DFT results

r²SCAN+rVV10 predicts that amorphous Si19.3La14.3Zr2.1O64.3 (remark: a learned potential made the glass) has a vibrational entropy at 300 K of 2.27 k_B per atom and a ZPVE of 82.2 meV atom⁻¹. r²SCAN+rVV10 gives amorphous Ti23.6Si5.1Ge3La2O66.3 (remark: a learned potential made the glass) a vibrational entropy at 300 K of 2.07 k_B per atom and a ZPVE of 78.8 meV atom⁻¹. r²SCAN+rVV10 gives amorphous Ti56Ta25Bi19 oxide (remark: a learned potential made the glass) a vibrational entropy at 300 K of 2.42 k_B per atom and a ZPVE of 69.9 meV atom⁻¹. r²SCAN+rVV10 predicts that amorphous Si–Y–Al–O–N (21.8 at.% Si, 13.9 at.% Y, 1.9 at.% Al, 53.1 at.% O and 9.4 at.% N) (remark: a learned potential made the glass) has a vibrational entropy at 300 K of 1.92 k_B per atom and a ZPVE of 89.7 meV atom⁻¹. r²SCAN+rVV10 gives amorphous Si–Al–O–N (23.7 at.% Si, 17.1 at.% Al, 31.4 at.% O and 27.8 at.% N) (remark: a learned potential made the glass) a vibrational entropy at 300 K of 1.43 k_B per atom and a ZPVE of 102 meV atom⁻¹. r²SCAN+rVV10 gives amorphous Hf22.9Si6.2Bi5.1O65.8 (remark: a learned potential made the glass) a vibrational entropy at 300 K of 2.47 k_B per atom and a ZPVE of 71.5 meV atom⁻¹. r²SCAN+rVV10 gives amorphous B–Si–O–N (18.8 at.% B, 18.8 at.% Si, 56.2 at.% O and 6.2 at.% N) (remark: a learned potential made the glass; the cells have voids) a vibrational entropy at 300 K of 1.60 k_B per atom and a ZPVE of 118 meV atom⁻¹. r²SCAN+rVV10 gives amorphous GeTeSe (atomic ratio Ge:Te:Se = 44:18:38) (remark: a learned potential made the glass) a vibrational entropy at 300 K of 5.04 k_B per atom and a ZPVE of 24.8 meV atom⁻¹. r²SCAN+rVV10 predicts that amorphous GeSiTeSe (atomic ratio Ge:Si:Te:Se = 23:5:62:10) (remark: a learned potential made the glass) has a vibrational entropy at 300 K of 5.51 k_B per atom and a ZPVE of 22.7 meV atom⁻¹. r²SCAN+rVV10 gives amorphous Zr30Hf3.3O66.7 (remark: a learned potential made the glass) a vibrational entropy at 300 K of 2.25 k_B per atom and a ZPVE of 68.3 meV atom⁻¹. r²SCAN+rVV10 predicts that amorphous Si–Al–O–N (26.5 at.% Si, 13.6 at.% Al, 32.9 at.% O and 27 at.% N) (remark: a learned potential made the glass) has a vibrational entropy at 300 K of 1.43 k_B per atom and a ZPVE of 103 meV atom⁻¹. r²SCAN+rVV10 predicts that amorphous Al29.4Ti5.4Hf3.4O61.8 (remark: a learned potential made the glass) has a vibrational entropy at 300 K of 1.70 k_B per atom and a ZPVE of 86.5 meV atom⁻¹. DFT-r2SCAN predicts that MoSi glass (atomic ratio Mo:Si = 77:23) (remark: a learned potential made the glass) has a vibrational entropy at 300 K of 3.56 k_B per atom and a ZPVE of 38.3 meV atom⁻¹. r²SCAN+rVV10 gives amorphous GeTeS (atomic ratio Ge:Te:S = 33:49:18) (remark: a learned potential made the glass) a vibrational entropy at 300 K of 5.11 k_B per atom and a ZPVE of 26.1 meV atom⁻¹. r²SCAN+rVV10 predicts that amorphous Zn22.7Ga16.6Si4.4O56.3 (remark: a learned potential made the glass) has a vibrational entropy at 300 K of 2.49 k_B per atom and a ZPVE of 69.2 meV atom⁻¹. r²SCAN+rVV10 predicts that amorphous Hf80Lu20 oxynitride with 50% N (remark: a learned potential made the glass) has a vibrational entropy at 300 K of 2.62 k_B per atom and a ZPVE of 65.3 meV atom⁻¹.